Simulation summary

With r²SCAN+rVV10, we obtain for NaTlIn2Br4 in P2/m a calculated minimum direct band gap with spin-orbit coupling of 1.40 eV.
Calculations on CaHI2 in C2/m with r²SCAN+rVV10 yield a calculated minimum direct band gap with spin-orbit coupling of 4.00 eV.
With r²SCAN+rVV10, we obtain for CsCuSb2Cl8 in P-1 a calculated minimum direct band gap with spin-orbit coupling of 1.30 eV.
Calculations on K2BePo2 in Ibam with r²SCAN+rVV10 yield a calculated minimum direct band gap with spin-orbit coupling of 1.59 eV.